DFT results

crystal, symmetry, theory, result
Li2CdGeO4, No. 20, PBE+D3, unit cell volume 409.6 Å³; number of formula units Z 4
Si2GeO6, No. 21, SevenNet-0+D3(BJ) (machine-learned potential), unit cell volume (18 atoms) 264.5 Å³; volume per atom 14.70 Å³
LiPdSi2, No. 63, GGA-PBE, unit cell volume 260.8 Å³; number of formula units Z 4; volume per atom 16.30 Å³
SrAuF5, No. 2, GGA-PBEsol, unit cell volume (Z = 1) 121.9 Å³; volume per atom 17.42 Å³
Cs2CaMn2Te4, No. 12, PET-OMat-S (machine-learned potential), unit cell volume (Z = 2) 684.1 Å³
Fe2NiB, No. 82, PET-OMat-S (machine-learned potential), unit cell volume 306.0 Å³; number of atoms in the cell 32
Ca2ZnO3, No. 187, SevenNet-0 (machine-learned potential), unit cell volume (Z = 2) 181.7 Å³
K3Mg2SbO6, No. 12, r2SCAN+rVV10, unit cell volume 308.2 Å³; number of atoms in the cell 24
Ti2C, No. 164, SevenNet-0 (machine-learned potential), unit cell volume (Z = 1) 39.77 Å³; volume per atom 13.26 Å³
Mn2V4Si3Ge2, No. 72, GGA-PBE, unit cell volume (44 atoms) 579.9 Å³
Li4Au2InGe, No. 115, r²SCAN, unit cell volume (Z = 1) 126.6 Å³
Bi2HgO4, No. 12, r2SCAN+rVV10, unit cell volume 458.9 Å³; number of atoms in the cell 28; volume per atom 16.39 Å³
ZnO, F-43m, PBE+D3(BJ), unit cell volume 96.89 Å³; number of formula units Z 4
Tm2GeI2, No. 166, vdW-DF-cx, "unit cell volume (hexagonal axes, 15 atoms) 458.4 Å³"
tetragonal CaWO4, -, HSE, unit cell volume (Z = 4) 317.3 Å³
PbGeSi4N8, Pm, GFN1-xTB (tight binding), unit cell volume (14 atoms) 176.1 Å³